At the DFT (PBEsol) level, SiO2 (space group C2221) (+4.5% uniaxial strain along [001]) (remark: doubtful: two programs disagree under PBEsol) shows a lowest optical phonon at the zone centre (negative if imaginary) of 25.39 cm⁻¹.